First-principles data

At the r2SCAN meta-GGA level, CsBe4Sb3 (P4/mmm) shows a crystal density of 4.706 g cm⁻³, an avg. NN distance r_NN of 2.670 Å, a lattice parameter a of 4.101 Å, a length of lattice vector c of 11.21 Å and a mean first-shell distance at the Sb site of 2.535 Å.

According to r²SCAN+rVV10, BiAuTe (P3m1) has an ε″ (interband, 3 eV) of 7.4 and an ε″ (interband, 5 eV) of 3.1.

At the PET-OMat-S (machine-learned potential) level, Ag2HgSiS4 (I-42m) shows a wavenumber of the lowest-lying optical phonon at the Brillouin zone centre (negative if imaginary) of 30.96 cm-1.

According to HSE06 hybrid DFT, Pb2Hg2SeTe3 (Cm) has a theoretical direct gap E_g,dir of 0.612 eV.

At the r2SCAN meta-GGA level, RhIrPt6 (P4/mmm) shows an average QTAIM charge of Rh of 0.24 e, an average QTAIM charge of Ir of 0.16 e and an average QTAIM charge of Pt of -0.07 e.

According to r2SCAN meta-GGA, ordered In0.5Al0.5Te (Cm) (-1.5% [100] uniaxial strain) has a total energy per atom referenced to zero strain of 0.990 meV/atom and a uniaxial stress (tension positive) of -0.640 GPa.

At the HSE06 hybrid DFT level, CaLaCrVO6 (Pc) shows a largest absolute integrated magnetization in any Cr atomic sphere of 2.37 Bohr magnetons and a largest absolute integrated magnetization in any V atomic sphere of 0.78 Bohr magnetons.

At the r²SCAN + spin-orbit coupling level, La2N2Se (C2/c) (remark: The undoped crystal's own electrons and holes change the coefficient by 10 μV/K or more up to 10¹⁹ per cm³ at 900 K, and the second set's often at heavier doping and lower temperature too. Those values hang on the gap, and on giving electrons and holes the same relaxation time. r2SCAN usually makes a gap too narrow. HSE06 gives these bands a gap of 1.28 eV) shows an intrinsic Seebeck coefficient along the direction of highest electrical conductivity at 600 K of 476 μV/K, an intrinsic Seebeck coefficient along the direction of highest electrical conductivity at 900 K of 393 μV/K, a Seebeck coeff. (intrinsic, 2nd most conductive direction, 600 K) of -522 μV/K, a Seebeck coeff. (intrinsic, 2nd most conductive direction, 900 K) of -381 μV/K, an intrinsic Seebeck coefficient along the least conductive principal axis at 600 K of -496 μV/K and an intrinsic Seebeck coefficient along the least conductive principal axis at 900 K of -358 μV/K.

At the r2SCAN meta-GGA level, Ca2Ge3O8 (C2/m) (temperature: 300) shows a phonon thermal conductivity κ_ph in the direction where it is highest, from the Boltzmann equation with r2SCAN at 300 K of 9.88 W/m-K, an isotopically pure average lattice thermal conductivity at 300 K (r2SCAN, BTE) of 7.57 W/m-K, a proportion of heat-carrying phonon scattering due to four-phonon interactions in an r2SCAN BTE calculation at 300 K of 7.2 %, a r2SCAN BTE mean free path Λ_50 at 50% thermal conductivity accumulation at 300 K of 42.5 nm, a lattice contribution to the thermal conductivity along a at 300 K (Boltzmann transport, r2SCAN functional) of 7.36 W/m-K and a BTE-calculated b-direction phonon thermal conductivity κ_ph at 300 K in r2SCAN of 6.04 W/m-K.

At the HSE12s level, Sr4Au3Sb (I4/mmm) shows a theoretical bandgap of 0.0 eV.

According to r2SCAN meta-GGA, Sr2Pt4Sn3Sb (P-4m2) has an average QTAIM charge of Sr of 1.46 e, an average QTAIM charge of Pt of -1.21 e, an average QTAIM charge of Sn of 0.55 e and an average QTAIM charge of Sb of 0.28 e.

At the r2SCAN meta-GGA level, ScTa3Fe8 (R3m) shows a Sc-site μ_spin magnitude (incl. SOC) of 0.45 Bohr magnetons, a Fe-site μ_spin magnitude (incl. SOC) of 2.38 Bohr magnetons and a total m_s (with SOC) of 15.25 μB per formula unit.

According to r²SCAN + spin-orbit coupling, CsCuZrSe3 (Cmcm) (remark: The undoped crystal's own electrons and holes change the coefficient by 10 μV/K or more up to 10¹⁹ per cm³ at 600 K and up to 10¹⁹ at 900 K, and the second set's often at heavier doping and lower temperature too. Those values hang on the gap, and on giving electrons and holes the same relaxation time. r2SCAN usually makes a gap too narrow. HSE06 gives these bands a gap of 0.95 eV) has an intrinsic Seebeck coefficient at 300 K with DOS scattering of 662 μV/K, an intrinsic Seebeck coefficient at 600 K with DOS scattering of 332 μV/K and an intrinsic Seebeck coefficient at 900 K with DOS scattering of 205 μV/K.

At the HSE06 + spin-orbit coupling level, electrons in TiS (P-6m2) shows a maximum S²σ/τ at 300 K of 0.19 ×10¹⁰ W/(m K² s), a maximum S²σ/τ at 600 K of 0.77 ×10¹⁰ W/(m K² s) and a maximum S²σ/τ at 900 K of 1.6 ×10¹⁰ W/(m K² s).

According to r2SCAN meta-GGA, YSc3Pd2 (Pmc2_1) has a bare Drude plasma energy of 2.02 eV, a smallest principal Drude plasma energy ħω_p of 1.56 eV, an energy of the lowest-lying plasmon of 12.30 eV, a plasmonic quality factor −ε_1/ε_2 at 633 nm of 0.20, a total solar absorptance of an opaque surface of 47 % and a VLT (10 nm film) of 34 %.

Experiment gives TbMnO3 (Pnma) a bulk modulus of 188 GPa (orthorhombic, 298 K, Birch-Murnaghan fit, K0' free, high-pressure synchrotron XRD). At the r2SCAN meta-GGA level, orthorhombic TbMnO3 shows a K_0 of 174 GPa.

According to r2SCAN meta-GGA, La2GaSn2 (C2/m) has a DOS at the Fermi level (SOC included) of 0.17 per eV per atom.

At the r²SCAN+rVV10 level, PdPoCl2 (P2_1/m) shows an electron affinity of the monolayer of 5.62 eV, a monolayer thickness excluding van der Waals radii of 6.54 Å, a bulk interlayer spacing of 7.31 Å and a closest atomic contact between neighboring layers of 3.46 Å.

According to r2SCAN meta-GGA, NaPb2RhO6 (R3) has an ε″ (interband, 3 eV) of 4.0 and an ε″ (interband, 5 eV) of 3.0.

At the r2SCAN meta-GGA level, Ta2Cr3Ge (P6_3/mmc) shows a bare Drude plasma energy of 2.76 eV, a smallest principal Drude plasma energy ħω_p of 2.70 eV, an energy of the lowest-lying plasmon of 21.47 eV, a total solar absorptance of an opaque surface of 39 %, a VLT (10 nm film) of 15 % and a bandwidth of hyperbolic dispersion of 0.00 eV.

At the r2SCAN meta-GGA level, Hf2CuC (Cmcm) shows an absorption cross section per unit volume of a small sphere in water from 400 to 700 nm of 17 μm²/μm³ and an absorption cross section per unit volume of a small sphere in water from 700 to 1350 nm of 5.6 μm²/μm³.

At the r²SCAN+rVV10 with HSE06 band edges level, a cubic NiAl (110)/cuprite Cu2O (110) stack (remark: this method failed a lab check: a barrier's change between two metals on one substrate) shows a barrier height Φ_Bn of 0.824 eV and a barrier height Φ_Bp of 1.13 eV.

According to r2SCAN meta-GGA, LaAg3Au (I4mm) has an electric field gradient (EFG) V_zz at lanthanum nuclei of 3.77 ×10²¹ V/m², a η of the EFG at La of 0.00, a magnitude of e²qQ/h at the La site of 18.8 MHz and a max. NQR freq. (La) of 4.03 MHz.

At the r2SCAN meta-GGA level, Pd3Au12In (P4/mmm) shows a CIELAB lightness of 82, an a* of 3, a b* coordinate in CIELAB colour space of 7 and a C* value in CIELAB color space of 7.